DFT results

formula & symmetry & method & absorption of a small sphere in water (400 to 700 nm) [μm²/μm³] & absorption of a small sphere in water (700 to 1350 nm) [μm²/μm³] \\
\hline
PtZrSr & P4/nmm & DFT-r2SCAN & 21 & 7.8 \\